First-principles data

crystal	space group	theory	result
AgIrF5	C2/c	DFT (r2SCAN)	minimum iridium–fluorine bond distance d<sub>min</sub> 1.93 Å; minimum silver–fluorine bond distance d<sub>min</sub> 2.44 Å
C<sub>18</sub>H<sub>14</sub>O<sub>3</sub>	P-1, No. 2	r2SCAN+rVV10	minimum carbon–hydrogen bond distance d<sub>min</sub> 1.08 Å; minimum carbon–oxygen bond distance d<sub>min</sub> 1.22 Å; shortest C–C bond length 1.34 Å
EuI<sub>3</sub>Tl	Cmcm, No. 63	r2SCAN+rVV10	minimum europium–iodine bond distance d<sub>min</sub> 3.19 Å; minimum thallium–iodine bond distance d<sub>min</sub> 3.44 Å
B<sub>4</sub>RhY	Pbam, No. 55	DFT (r2SCAN)	shortest B–B bond length 1.71 Å; minimum rhodium–boron bond distance d<sub>min</sub> 2.25 Å; minimum yttrium–boron bond distance d<sub>min</sub> 2.63 Å